According to r2SCAN, SnPt4Y2Ge3 in P-4m2 has a C11 of 151 GPa, a C12 of 91.4 GPa, a C13 of 142 GPa, a C33 of 190 GPa, a C44 of 40.9 GPa and a C66 of 3.0 GPa. According to r2SCAN, GaZn3Pt2Ca2 in Cm has a C44 of 43.4 GPa, a C55 of 24.2 GPa, a C66 of 27.7 GPa, a C15 of 3.0 GPa, a C25 of 5.7 GPa and a C35 of 4.7 GPa. At the r2SCAN level, Ga6CrTi11 in P-62m shows a ρ_calc of 5.77 g/cm3, an energy relative to the most stable decomposition products of 28 meV/atom, a cohesive energy E_c of 4.43 eV per atom and a N(E_F) of 0.53 per eV per atom. At the r²SCAN+rVV10 with HSE06 band edges level, a film of cubic GaP(110) on monoclinic Sc2Si2O7(110), lattice match 2 shows a valence band discontinuity ΔE_v (positive if higher in GaP) of 3.50 eV and a conduction band discontinuity ΔE_c (positive if higher in GaP) of -0.672 eV. At the HSE06 level, PdCoRuV in Pmmm shows a formation enthalpy of 0.05 eV per atom. At the r2SCAN level, the (10-10) facet of BiLa3Se2 in P-3m1 (film thickness 3.8 Å) shows a vacuum work function of 3.91 eV. At the r2SCAN level, Rh2NbTi in P4/mmm shows a rigidity modulus of 85.9 GPa, a Young's modulus of elasticity of 228 GPa, a ν of 0.33, a ρ_calc of 9.47 g/cm3, a B of 221 GPa and a universal anisotropic index of 0.46. According to HSE06 + SOC, electrons in Ba2CuScO4 in P4/mmm has a peak thermoelectric power factor per relaxation time at 300 K of 11 ×10¹⁰ W/(m K² s), a peak thermoelectric power factor per relaxation time at 600 K of 27 ×10¹⁰ W/(m K² s) and a peak thermoelectric power factor per relaxation time at 900 K of 42 ×10¹⁰ W/(m K² s). At the r2SCAN level, ZnNa2Cl2F2 in C2/m shows an E(VB) − E(VB−1) of 0.22 eV. According to r2SCAN, AgBaB3S6 in Cc has a volume per atom of 22.8 A^3/atom. At the r2SCAN level, Sn2In6Sr in P-3m1 shows an ε_1 at 633 nm of -32 and an ε″(633 nm) of 28. According to PBEsol, Al2CoRu2Nb in Pmma has a theoretical E_g of 0.00 eV.